crystal & symmetry & method & result \\
\hline
Au₄Ba₂GeSi₃ & P4̄m2 & DFT (r2SCAN) & unit-cell volume (10 atoms) 216.6 Å³; volume per atom 21.66 Å³ \\
Ag₃Co₄Pd & R3̄m & MACE-MPA-0 (machine-learned potential) & unit-cell volume (hexagonal axes) 343.3 Å³; number of formula units Z 3 \\
NbO₄Ta & Pmn2₁ & DFT (PBEsol) & unit-cell volume 140.3 Å³; number of formula units Z 2 \\
Ag₃CsO₂ & P3̄m1 & MACE-MPA-0 (machine-learned potential) & unit-cell volume (6 atoms) 164.9 Å³; volume per atom 27.49 Å³ \\
Al₃HfTi₂Zr & Amm2 & DFT (PBEsol) & unit-cell volume 244.0 Å³; number of atoms in the cell 14 \\
Ba₂O₃Sc & Immm & r2SCAN-L & unit-cell volume 220.7 Å³; number of atoms in the cell 12 \\
BiSe₄Y₆ & Cmcm & r2SCAN+rVV10 & unit-cell volume (44 atoms) 1123 Å³; volume per atom 25.52 Å³ \\
Cl₂Cu₃O₆Te₂ & C2/m & r2SCAN+rVV10 & unit-cell volume 428.5 Å³; number of atoms in the cell 26 \\